Task: estimate the WC result for TiMoCu [F-43m, cubic].
Answer: cell volume (12 atoms) 207.6 Å³

Task: estimate the r²SCAN result for alpha-dysprosium(III) sulfide.
Answer: cell volume 428.8 Å³ and number of formula units Z 4

Task: estimate the r2SCAN+rVV10 result for Cs2SnPo3 [C2/m].
Answer: cell volume (Z = 4) 1151 Å³ and volume per atom 47.97 Å³

Q: What does PBE give for Co2AgCu4 [C2/m, monoclinic]?
A: The cell volume (14 atoms) is 176.8 Å³.

Q: What does HSE06 give for NbAu [Pnma]?
A: The cell volume is 281.2 Å³ and the number of formula units Z is 8.

Task: estimate the LAK result for BaMg8Zn7Si16P32 [P-4, tetragonal].
Answer: cell volume (Z = 1) 1327 Å³ and volume per atom 20.74 Å³

Q: What does r2SCAN+rVV10 give for TaNi5 [C2/m, monoclinic]?
A: The cell volume (Z = 2) is 136.5 Å³.

Task: estimate the r²SCAN result for RbK2TeF [P4/mmm, tetragonal].
Answer: cell volume 153.7 Å³ and number of formula units Z 1

Q: What does r2SCAN+rVV10 give for Ta3NbSn8 [P422, tetragonal]?
A: The cell volume is 265.0 Å³, the number of formula units Z is 1 and the volume per atom is 22.08 Å³.

Task: estimate the r²SCAN result for L11 PdAg [R-3m, rhombohedral].
Answer: cell volume (hexagonal axes) 96.83 Å³, number of atoms in the cell 6 and volume per atom 16.14 Å³

Q: What does Stillinger-Weber (force field) give for Cd8Se4Te3S [R3m, rhombohedral]?
A: The cell volume (hexagonal axes, 48 atoms) is 1419 Å³.

Task: estimate the PBEsol result for zinc-blende cadmium sulphide.
Answer: cell volume 197.5 Å³, number of atoms in the cell 8 and volume per atom 24.68 Å³

Q: What does optB88-vdW give for SrAuAg [P-6m2]?
A: The cell volume is 79.05 Å³ and the number of atoms in the cell is 3.

Task: estimate the PW91 result for bcc iron [Im-3m, cubic].
Answer: cell volume 22.63 Å³ and number of atoms in the cell 2

Q: What does PBEsol give for Hf2ZrGeSe8 [R3m, rhombohedral]?
A: The cell volume (hexagonal axes, Z = 3) is 772.6 Å³.

Task: estimate the PET-OMAD-S (machine-learned potential) result for MgLuCu3Ag [R3m].
Answer: cell volume (hexagonal axes) 285.0 Å³, number of formula units Z 3 and volume per atom 15.83 Å³

Task: estimate the r²SCAN result for EuRhGa3 [Cmcm, orthorhombic].
Answer: cell volume 381.8 Å³ and number of formula units Z 4

Task: estimate the TM result for cubic perovskite barium bismuthate.
Answer: cell volume (Z = 1) 83.88 Å³

Q: What does r2SCAN+rVV10 give for KAgCa2Br6 [Cmc2_1, orthorhombic]?
A: The cell volume (40 atoms) is 1210 Å³.

Task: estimate the r²SCAN result for ZrNbO4 [C2/m, monoclinic].
Answer: cell volume (Z = 4) 336.2 Å³

Task: estimate the r2SCAN+rVV10 result for KLaSbH [P4/nmm, tetragonal].
Answer: cell volume 225.6 Å³ and number of formula units Z 2

Q: What does r²SCAN give for La6FeCoC8 [P-1, triclinic]?
A: The cell volume is 272.5 Å³ and the number of formula units Z is 1.

Q: What does PBE+D3(BJ) give for tungsten triselenide (WSe3) [P4/nmm, tetragonal]?
A: The cell volume is 263.0 Å³, the number of formula units Z is 2 and the volume per atom is 32.87 Å³.

Task: estimate the GFN1-xTB (tight binding) result for GeSi5 [I-4m2].
Answer: cell volume (12 atoms) 268.2 Å³ and volume per atom 22.35 Å³